DFT results

At the r2SCAN+rVV10 level, RuTa2O7 (Pmmm) shows an E_f of -2.4 eV atom⁻¹.

At the r2SCAN level, ScTaB4 (P6/mmm) shows a root mean square Fermi velocity of 7.70 10⁵ m/s.

At the r2SCAN level, NiPt3Al8 (Pm-3m) shows a density of electronic states g(E) within roughly 0.4 eV on either side of the Fermi level of 0.393 states/eV per atom, a largest normal-mode wavenumber at the simulation cell's Brillouin-zone center of 342.1 cm⁻¹ and an enthalpy of mixing ΔH_mix from the Fm-3m end members PtAl2 and NiAl2 of 3.960 meV atom⁻¹.

At the r2SCAN level, Ca2Rh4PtSb3 (P-4m2) shows an absorption cross section per unit volume of a small sphere in water from 400 to 700 nm of 22 μm²/μm³ and an absorption cross section per unit volume of a small sphere in water from 700 to 1350 nm of 6.1 μm²/μm³.

According to r2SCAN, TiMo (Imma) has a mean imaginary part of the interband dielectric function from 800 to 2500 nm of 42.

According to r2SCAN+rVV10, P63/mmc Zr(0001) on P4/nmm SnO(001) (remark: this method failed a lab check: work of separation) has a work of separation W_sep of 1.57 J m⁻².

At the r2SCAN level, Ba2Hf2Ge3O12 (P2_12_12_1) shows a K0 of 69 GPa.

At the HSE06+D3 level, CIN (R3m) (at 1 GPa) shows an effective mass of electrons of 0.82 m_0.

At the r2SCAN with spin–orbit coupling level, La2SnS5 (Pbam) (remark: The undoped crystal's own electrons and holes change the coefficient by 10 μV/K or more up to 10¹⁸ per cm³ at 300 K, up to 10¹⁹ at 600 K and up to 10²⁰ at 900 K, and the second set's often at heavier doping and lower temperature too. Those values, of which some even have their sign reversed, hang on the gap, and on giving electrons and holes the same relaxation time. r2SCAN usually makes a gap too narrow. HSE06 gives these bands a gap of 0.60 eV) shows an intrinsic conductivity per unit relaxation time (σ/τ) at room temperature of 0.027 ×10¹⁸ per Ω m s, an intrinsic conductivity per unit relaxation time (σ/τ) at T = 600 K of 0.50 ×10¹⁸ per Ω m s and an intrinsic conductivity per unit relaxation time (σ/τ) at T = 900 K of 1.6 ×10¹⁸ per Ω m s.

According to r2SCAN+rVV10, BiBrCl4 (C2/c) has an avg. Bader vol. (Bi) of 20.1 Å³, an avg. Bader vol. (Br) of 32.7 Å³ and an avg. Bader vol. (Cl) of 30.4 Å³.

At the r2SCAN level, Mo2CrIr5 (Amm2) shows a molybdenum 4d density of states at the Fermi energy per eV per molybdenum atom of 0.71, a chromium 3d density of states at the Fermi energy per eV per chromium atom of 0.76 and an iridium 5d density of states at the Fermi energy per eV per iridium atom of 0.47.

At the PET-MAD-S 1.6 (machine-learned potential) level, the (11-20) surface of Cs4BeP2 (R-3m) (14.9 Å film) shows a specific surface energy of 0.3 J m⁻².

According to LDA, Ba2HfTaO6 (Fm-3m) has a density of electronic states g(E) within roughly 0.2 eV on either side of the Fermi level of 0.184 states/eV per atom.

According to r2SCAN, Ca2AgAu4Ga3 (P-4m2) has a ρλ along the worst axis of 20.0 ×10⁻¹⁶ Ω m².

According to r2SCAN, Ti3Sn2O10 (Cmm2) has a net magnetization of 0.0 μB/atom.

At the PBEsol level, Pb2GeSn (Pmm2) shows a density of electronic states g(E) within roughly 0.2 eV on either side of the Fermi level of 0.249 states/eV per atom.

At the r2SCAN level, CuNb13O33 (C2/m) shows a mh* along b of 1.8 m_0.

At the r2SCAN level, the (11-20) surface of AuScO2 (R-3m) (ending in AuScO2 over AuScO2) shows a mean tensile surface stress (τ11 + τ22)/2 of 0.3 N/m.

According to r2SCAN, Mg2Zr2Ag (I4/mmm) (remark: metallic, and in good metals electrons carry most of the heat) has a ratio of bulk to shear moduli (K/G) of 1.93, a longitudinal sound velocity of 4.71 km/s, a transverse elastic wave velocity vt of 2.61 km/s, a Debye-averaged speed of sound of 2.91 km/s, a characteristic Debye temperature Θ of 313 K and a minimal lattice thermal conductivity (k_min) of 0.72 W/m-K.

According to r2SCAN+rVV10, the (11-20) surface of WRuNiSi3 (R3m) (t_film = 5.8 Å) has a density of electronic states g(E) within roughly 0.2 eV on either side of the Fermi level of 0.598 states/eV per atom.

According to r2SCAN, Eu2IrH6 (Fm-3m) has a distance between the nearest iridium and hydrogen atoms of 1.71 Å and a distance between the nearest europium and hydrogen atoms of 2.66 Å.

According to r2SCAN, MgZnO2 (P4/mmm) has a net magnetization of 0.0 μB/atom.

At the PBEsol+U level, BaCoF4 (Cc) shows a stiffness coefficient c11 of 145 GPa, a stiffness coefficient c12 of 41.2 GPa, a stiffness coefficient c13 of 66.7 GPa, a stiffness coefficient c22 of 71.0 GPa, a stiffness coefficient c23 of 38.2 GPa and a stiffness coefficient c33 of 82.6 GPa.

According to r2SCAN+U, MgNiMnF6 (Pna2_1) has a G-modulus of 40 GPa and an E-modulus of 105 GPa.